First-principles data

rhombohedral SnZnIrSr (R3m, No. 160) by r²SCAN => bulk elastic modulus 69 GPa
monoclinic Nb2CrTe4 (C2/m, No. 12) by r²SCAN => bulk elastic modulus 64 GPa
tetragonal B2CS (I-42d, No. 122) by r²SCAN => bulk elastic modulus 220 GPa
Sc4HfN4 (I4/m) by r²SCAN => bulk elastic modulus 179 GPa
orthorhombic GaNi5Fe6 (Immm, No. 71) by r²SCAN => bulk elastic modulus 187 GPa
cubic VInSrBaO6 (F-43m, No. 216) by PET-OMat-S (machine-learned potential) => bulk elastic modulus 142 GPa
Sr3HgF8 (Pm-3m) by r²SCAN => bulk elastic modulus 82 GPa
triclinic W3TeO12 (P1, No. 1) by r²SCAN => bulk elastic modulus 64 GPa
tetragonal Ga3CuP2Te2 (P-4m2, No. 115) by GGA-PBEsol => bulk elastic modulus 69 GPa
double perovskite PtCoLa2O6 by r2SCAN+U => bulk elastic modulus 168 GPa
hexagonal AlGa3Li4Ge4 (P63mc, No. 186) by r²SCAN => bulk elastic modulus 61 GPa
NbCo2Cu (P4/mmm) by GGA-PBEsol => bulk elastic modulus 234 GPa
tetragonal Ni3Nb2Mg (P4/mmm, No. 123) by HSE => bulk elastic modulus 155 GPa
tetragonal Zn3CuLa4 (P4/mmm, No. 123) by r²SCAN => bulk elastic modulus 51 GPa
tetragonal AlPdBaSi2 (I4mm, No. 107) by SevenNet-l3i5 (machine-learned potential) => bulk elastic modulus 80 GPa
alpha-FeP4 (P21/c, No. 14) by r²SCAN => bulk elastic modulus 143 GPa